* C2 Ga1 Mg1 Ti4 [P$\bar{6}$m2]: r2SCAN meta-GGA interband ε2 (0.5 eV) 37, interband ε2 (0.75 eV) 37, interband ε2 (1 eV) 27, interband ε2 (1.25 eV) 20, interband ε2 (1.5 eV) 17, interband ε2 (2 eV) 16
* Ca2 Rh1 Zn1 [P2$_{1}$/m]: r2SCAN meta-GGA interband ε2 (0.5 eV) 32, interband ε2 (0.75 eV) 34, interband ε2 (1 eV) 33, interband ε2 (1.25 eV) 22, interband ε2 (1.5 eV) 19, interband ε2 (2 eV) 13
* As1 Ge1 Te2 [Pmmm]: r2SCAN+rVV10 interband ε2 (3 eV) 6.7, interband ε2 (5 eV) 0.94
* Sc2Zn3Sn3 [Pmmm]: r2SCAN meta-GGA interband ε2 (0.5 eV) 88, interband ε2 (0.75 eV) 47, interband ε2 (1 eV) 33, interband ε2 (1.25 eV) 31, interband ε2 (1.5 eV) 34, interband ε2 (2 eV) 31
* YIrGa4Al [P4/mmm]: r2SCAN meta-GGA interband ε2 (0.5 eV) 37, interband ε2 (0.75 eV) 38, interband ε2 (1 eV) 34, interband ε2 (1.25 eV) 25, interband ε2 (1.5 eV) 21, interband ε2 (2 eV) 20
* In3 La2 Zn3 [Pmmm]: r2SCAN meta-GGA interband ε2 (0.5 eV) 56, interband ε2 (0.75 eV) 56, interband ε2 (1 eV) 60, interband ε2 (1.25 eV) 54, interband ε2 (1.5 eV) 39, interband ε2 (2 eV) 18
* La2Pd3SnGe4 [P-4m2]: r2SCAN meta-GGA interband ε2 (3 eV) 13, interband ε2 (5 eV) 8.3
* Rh4 Sb3 Sr2 Zn1 [P$\bar{4}$m2]: r2SCAN meta-GGA interband ε2 (3 eV) 7.3, interband ε2 (5 eV) 5.5
* Ga1 Sn1 Zn11 [C2/m]: r2SCAN meta-GGA interband ε2 (0.5 eV) 226, interband ε2 (0.75 eV) 170, interband ε2 (1 eV) 122, interband ε2 (1.25 eV) 88, interband ε2 (1.5 eV) 53, interband ε2 (2 eV) 24
* Nb3 Ru2 Ta1 [Cmmm]: r2SCAN meta-GGA interband ε2 (0.5 eV) 93, interband ε2 (0.75 eV) 61, interband ε2 (1 eV) 56, interband ε2 (1.25 eV) 54, interband ε2 (1.5 eV) 49, interband ε2 (2 eV) 41
* Cu3 Pt4 Sb1 [I4/mmm]: r2SCAN meta-GGA interband ε2 (0.5 eV) 30, interband ε2 (0.75 eV) 18, interband ε2 (1 eV) 19, interband ε2 (1.25 eV) 22, interband ε2 (1.5 eV) 21, interband ε2 (2 eV) 20
* Ge4 Pd1 Pt3 [Pm]: r2SCAN meta-GGA interband ε2 (0.5 eV) 43, interband ε2 (0.75 eV) 41, interband ε2 (1 eV) 25, interband ε2 (1.25 eV) 19, interband ε2 (1.5 eV) 21, interband ε2 (2 eV) 21